Calculated properties

crystal  space group  theory  remark  result
BaLaIn4  F-43m  r2SCAN  -  nearest neighbours (In–In) 3.12 Å; nearest neighbours (Ba–In) 3.67 Å; nearest neighbours (La–In) 3.67 Å
scandium palladium silicide (ScPd2Si)  Cmcm  r2SCAN  -  nearest neighbours (Pd–Si) 2.46 Å; nearest neighbours (Sc–Si) 2.78 Å
manganese selenide (Mn3Se4)  Fd-3m  optB86b-vdW  not the ground state; doubtful: the result may owe much to the strain of another method's geometry  net moment 1.85 μB per atom
FrYO2  P63/mmc  PET-MAD-S 1.6 (machine-learned potential)  -  lowest optical phonon at the zone centre (negative if imaginary) 25.09 cm⁻¹